Simulation summary

r2SCAN meta-GGA predicts that GaMn2Li2Te5 (P21) has a net spin moment of 0.9 μB per atom. r²SCAN+rVV10 gives Bi3CuTi3Li2 (P63/mcm) a net spin moment of 0.0 μB per atom. r2SCAN meta-GGA predicts that Au3Na3Sb2 (R-3m) has a net spin moment of 0.0 μB per atom. r²SCAN+U+rVV10 predicts that ReVBr6 (P-62m) has a net spin moment of 0.0 μB per atom. r²SCAN+D4 predicts that Br3Cl (Pma2) has a net spin moment of 0.0 μB per atom. r²SCAN+rVV10 predicts that SnGeOF2 (C2/m) has a net spin moment of 0.0 μB per atom. GGA-PBE predicts that TlLa2Ge2 (P4/mbm) has a net spin moment of 0.0 μB per atom. r2SCAN meta-GGA gives Pd3Sc4Si5 (Pm) a net spin moment of 0.0 μB per atom.